Simulation summary

NaLi<sub>2</sub>Cl<sub>3</sub> (No. 139); r²SCAN; conduction-band effective mass 0.46 mₑ